Computed values

According to DFT-r2SCAN, TmRbO2 (R-3m) (remark: other calculations of this phase find no net moment) has a total magnetization of 2.0 μB per formula unit.